crystal & symmetry & case & theory & remark & result \\
\hline
4H-SiC & P63mc & Cr on Si's site, site 2b at 1/3 2/3 0.25 & r2SCAN with HSE06 band edges & - & emission linewidth at room temperature for electron capture by the +1 charge state 0.43 eV \\
InGaAlSb3 & Imm2 & electrons & r2SCAN+SOC & The undoped crystal's own electrons and holes change the coefficient by 10 μV/K or more up to 10¹⁸ per cm³ at 900 K, and the second set's often at heavier doping and lower temperature too. Those values hang on the gap, and on giving electrons and holes the same relaxation time. r2SCAN usually makes a gap too narrow. HSE06 gives these bands a gap of 0.72 eV & thermoelectric power at 600 K and a carrier density of 1e+18 cm⁻³ -354 uV/K; thermoelectric power at 600 K and a carrier density of 1e+19 cm⁻³ -244 uV/K; thermoelectric power at 600 K and a carrier density of 1e+20 cm⁻³ -152 uV/K \\
CdBeTe2 & Pmn21 & - & r2SCAN+rVV10 & - & atomic volume 27.9 Å^3/atom \\
La$_6$SbTe$_3$S$_2$ & C2/m & point defect Se$_{\mathrm{S}}$, 1 in 6 & DFT-PBEsol & - & DOS within ~0.4 eV of E$_F$ 0.546 states/eV per atom \\
La$_2$MgRuO$_6$ & R-3 & - & DFT-r2SCAN & - & m$_e$* (DOS) 5.8 m₀; 300 K effective density of conduction-band states N$_C$ 3.5e+20 per cm³; separation between the lowest conduction band and the next one of the same spin 0.00 eV; energy of the opposite-spin conduction band minimum above the CBM 2.02 eV; m$_h$* 4.5 m₀; valence-band density-of-states effective mass 7.5 m₀ \\
Rb2KInF6 & P21/c & - & DFT-r2SCAN & - & main component V$_{zz}$ of the EFG tensor at Rb -2.23 ×10²¹ V/m²; electric field gradient asymmetry η at the rubidium nucleus 0.36; abs(C$_Q$) for Rb 7.20 MHz; highest Rb NQR frequency 3.68 MHz; main component V$_{zz}$ of the EFG tensor at K 0.33 ×10²¹ V/m²; electric field gradient asymmetry η at the potassium nucleus 0.62 \\
TiCuAl2 & P4mm & - & DFT-HSE06 & - & theoretical band-gap energy 0.00 eV \\
CaNi$_8$Zn$_4$(100) & I4/mmm & - & DFT-r2SCAN & - & r2SCAN energy change on adsorption of N$_2$ without dissociation -0.57 eV \\
wolframite-type scandium tantalate & - & point defect Pr$_{\mathrm{Sc}}$, in the growth that favours it most & r2SCAN with HSE06 band edges & further charges may be stable & E$_{form}$ (E$_F$ at midgap) 0.98 eV \\
CuNb$_2$S$_4$ & P3m1 & - & r2SCAN+rVV10 & - & magnetic moment 0.02 Bohr magnetons per atom \\
Y$_3$Cu$_2$ & P4/mbm & - & DFT-r2SCAN & - & first-neighbor distance r(Cu–Cu) 2.41 Å; first-neighbor distance r(Y–Cu) 2.83 Å \\
SrCe3V4O16 & P-4m2 & - & DFT-HSE06 & - & theoretical band-gap energy 0.00 eV \\